hexagonal BaIn2P2 in P63/mmc
functional: r2SCAN+rVV10
E above hull: 6 meV atom⁻¹
E_coh per atom: 3.69 eV per atom
ρ: 5.14 g cm⁻³

C7H11NO5 in P-1
functional: r2SCAN+rVV10
E above hull: 162 meV atom⁻¹
E_coh per atom: 4.65 eV per atom
ρ: 1.54 g cm⁻³

orthorhombic PuPO in Cmcm
functional: r²SCAN
E above hull: 0.0 meV atom⁻¹
E_coh per atom: 5.48 eV per atom
ρ: 9.75 g cm⁻³

monoclinic Ge3SCl4 in Cc
functional: r2SCAN+rVV10
E above hull: 83 meV atom⁻¹
E_coh per atom: 3.28 eV per atom
ρ: 3.08 g cm⁻³

triclinic Pb(H2SO4)(HSO4)2 in P-1
functional: r2SCAN+rVV10
E above hull: 5 meV atom⁻¹
E_coh per atom: 4.14 eV per atom
ρ: 3.51 g cm⁻³
heat of formation with spin-orbit effects included: -1.331 eV per atom

hexagonal Nd3CuGeS7 in P63
functional: r²SCAN
remark: 4f levels left out
E above hull: 0.0 meV atom⁻¹
ρ: 5.00 g cm⁻³
experiment: density 5.123 g/cm³ (hexagonal, X-ray density from lattice parameters)

RbEuBr3 in I4/mcm
functional: r2SCAN+rVV10
E above hull: 51 meV atom⁻¹
E_coh per atom: 3.70 eV per atom
ρ: 4.19 g cm⁻³

triclinic Ac2CrTeO8 in P-1
functional: r²SCAN
E above hull: 129 meV atom⁻¹
E_coh per atom: 5.46 eV per atom
ρ: 7.07 g cm⁻³
heat of formation with spin-orbit effects included: -2.492 eV per atom